orthorhombic MnAl6 (+1.2% shear deformation between [001] and [100]) was studied in MACE-MPA-0 (machine-learned potential), where its energy relative to the unstrained cell equals 0.223 meV/atom and its shear stress equals 0.398 GPa.
La0.5Y0.5LuO3/La0.5Bi0.5In0.5Lu0.5O3 grown on La0.5Bi0.5In0.5Lu0.5O3(001) was studied in a dielectric-dependent hybrid+SOC, where its hole barrier from the first layer into the second equals -0.274 eV, its calculated first layer's gap equals 6.40 eV and its calculated second layer's gap equals 4.11 eV.
tetragonal Ti-Nb-Zn compound Ti2NbZn3 in P4/mmm was studied in DFT-r2SCAN, where its resistivity times mean free path along worst axis equals 28.4 ×10⁻¹⁶ Ω m².
Within r2SCAN with HSE06 band edges, the platinum vacancy (VPt) in orthorhombic PtP2O6 in Pmna (remark: further charges may be stable) is found to have an emission width at 300 K (electron capture at charge -1) of 0.68 eV.
Within r2SCAN+U, triclinic CaFeP2O7 in P-1 is found to have a hole mass (along c) of 34 m_e.
Within DFT-r2SCAN, Ca3Al2Ge4 in C2/m (remark: metallic, and in good metals electrons carry most of the heat) is found to have a bulk over shear modulus of 1.80, a longitudinal sound speed of 4.98 km/s, a transverse sound speed of 2.81 km/s, a mean sound speed of 3.13 km/s, a Debye temperature of 327 K and a minimum lattice thermal conductivity of 0.72 W/(m K).
Within r2SCAN+U, orthorhombic CuScO(AsO4) in Pnma is found to have a calculated band gap of 2.33 eV.
Within DFT-HSE06, K2Al2Se3Te in C2 is found to have a calculated smallest direct gap of 3.516 eV.
rhombohedral CuBO3 in R-3c was studied in DFT-HSE06, where its calculated band gap equals 2.27 eV.
Within DFT-r2SCAN, Cr3Al in Fm-3m is found to have an energy above hull of 23 meV/atom, a cohesive energy of 3.62 eV/atom and a density of 5.62 g/cm³.
the R-3m KPrO2 (10-14)/C2/c BiVO4 (010) interface was studied in r2SCAN+rVV10 with HSE06 band edges (remark: 4f levels left out), where its valence offset (film less substrate) equals 0.765 eV and its conduction offset (film less substrate) equals 2.65 eV.
monoclinic barium niobium nitride (Ba2NbN3) in C2/c was studied in DFT-HSE06, where its calculated least direct gap equals 2.95 eV and its calculated band gap with spin-orbit coupling equals 2.93 eV.
Within DFT-r2SCAN, Zr2IrGa8 in P4/mmm is found to have a width of hyperbolic range of 0.00 eV and a mean interband ε2 from 800 to 2500 nm of 40.
Within DFT-r2SCAN, orthorhombic lanthanum nickel silver silicide (La3Ni2Ag2Si4) in Immm is found to have an interband ε2 (0.5 eV) of 53, an interband ε2 (0.75 eV) of 36, an interband ε2 (1 eV) of 23, an interband ε2 (1.25 eV) of 19, an interband ε2 (1.5 eV) of 13 and an interband ε2 (2 eV) of 12.
MnCl4 in P2/c was studied in r2SCAN+U+rVV10 shifted to the HSE06 gap, where its calculated onset above band gap equals 0.16 eV, its onset of direct absorption at 10 per μm equals 1.92 eV, its direct absorption at 589 nm equals 15 per μm and its efficiency of an ideal solar cell 0.5 μm thick by direct absorption equals 24.7 %.
SrCaPtCuAl4 in P1 was studied in r2SCAN+SOC (remark: doubtful: it includes the strain energy of another functional's geometry), where its energy of formation equals -0.61 eV per atom.
Within r2SCAN+SOC, hexagonal Hf-Mn-Ga-Sn compound HfMn6Ga2Sn4 in P6/mmm is found to have a magnetic anisotropy constant of -1.56 MJ/m³, a magnetic anisotropy energy of -0.38 meV per magnetic atom and a spin magnetisation of 1.03 T.
tetragonal Hf-Cr-Rh compound Hf2CrRh in P4/mmm was studied in DFT-r2SCAN, where its energy of formation equals -0.44 eV per atom.
Electrons as charge carriers in orthorhombic sodium rhodium hydride (Na3RhH6) in Pnma was studied in HSE06+SOC, where its Seebeck coefficient at 900 K (doping 1e+18 per cm³) equals -650 μV/K, its Seebeck coefficient at 900 K (doping 1e+19 per cm³) equals -452 μV/K, its Seebeck coefficient at 900 K (doping 1e+20 per cm³) equals -258 μV/K and its Seebeck coefficient at 900 K (doping 1e+21 per cm³) equals -93 μV/K.
Interstitial hydrogen (H_i) in hexagonal CdS (cadmium(II) sulfide) in P63mc was studied in r2SCAN+rVV10 with HSE06 band edges, where its transition level above valence band (+1/-1) equals 1.94 eV and its transition level below conduction band (+1/-1) equals 0.23 eV.
orthorhombic hafnium zirconium silicide (Hf3ZrSi2) in Fmm2 was studied in DFT-r2SCAN, where its electrons per atom (filled shells, Hf 5d) equals 3.1, its band centre from the Fermi level (filled shells, Hf 5d) equals -1.64 eV, its electrons per atom (filled shells, Zr 4d) equals 3.1, its band centre from the Fermi level (filled shells, Zr 4d) equals -1.61 eV, its electrons per atom (filled shells, Si 3p) equals 3.0 and its band centre from the Fermi level (filled shells, Si 3p) equals -3.19 eV.
Within r2SCAN, against HSE06's band edges, magnesium substituting for aluminum (MgAl) in alpha-aluminium oxide in R-3c is found to have a defect's acceptor level, above the valence-band top of 1.60 eV, a defect's deepest level, from the nearer band edge of 1.60 eV, a peak of the defect's emission of 5.09 eV and a defect's classical barrier to capture of 4.62 eV.
GdSi2/Ge (110) was studied in DFT-r2SCAN, where its interface energy equals -0.26 J/m².
Rh2FeIn in P4/mmm was studied in DFT-r2SCAN, where its states at the Fermi level per eV per atom of its element (Rh 4d) equals 0.38, its states at the Fermi level per eV per atom of its element (Fe 3d) equals 0.49, its states at the Fermi level per eV per atom of its element (In 5s) equals 0.017 and its states at the Fermi level per eV per atom of its element (In 5p) equals 0.082.